When 3R-WSe2 is calculated with r2SCAN+D4, the net magnetic moment is 0.00 μB per formula unit. When TcAlC2 [P63/mmc, No. 194] is calculated with r2SCAN, the net magnetic moment is 0.00 μB per formula unit. We ran PBE on CaBe2B2N4 [P4/m, No. 83] and found that its net magnetic moment is 0.00 μB per formula unit. When Li2ZnSiSe4 [I-4, No. 82] is calculated with r2SCANh, the net magnetic moment is 0.00 μB per formula unit.